DFT results

r2SCAN meta-GGA predicts that TmHg (space group #221) (remark: 4f moments left out) has a net magnetization of 0.00 μ_B/atom. r²SCAN, for the best-conducting or the mean polarisation gives Mg4Pt5ZnGe5 (space group I-4) (remark: above a zero of ε1 at 2.86 eV that is too damped to count) an energy of the lowest-lying plasmon mode for the most conducting or the mean polarization of 17.18 eV.